First-principles data

* Ti<sub>3</sub>Al(0001)/BAs(111)A interface, fit 3: r2SCAN+rVV10 with HSE06 band edges (remark: this method failed a lab check: a barrier's change between two metals on one substrate) n-type Schottky barrier 0.978 eV, p-type Schottky barrier 0.777 eV
* C9H15N3O (space group P-1): r2SCAN+rVV10 K/G 2.05, compressional wave velocity 3.95 km/s, sound velocity v<sub>T</sub> (shear mode) 2.15 km/s, average sound velocity 2.40 km/s, Debye temperature θ<sub>D</sub> 357 K, minimum lattice thermal conductivity 1.1 W m⁻¹ K⁻¹
* Ca<sub>2</sub>BN<sub>2</sub>F(1 0 0) surface (space group Pnma), terminated by Ca over F, from the bulk band edges: r²SCAN surface electron affinity χ -0.26 eV
* Ba(ClO3)2·H2O (space group C2/c), electrons: HSE06+SOC S (600 K, doping 1e+18 cm⁻³) -764 μV K⁻¹, S (600 K, doping 1e+19 cm⁻³) -566 μV K⁻¹, S (600 K, doping 1e+20 cm⁻³) -368 μV K⁻¹, S (600 K, doping 1e+21 cm⁻³) -173 μV K⁻¹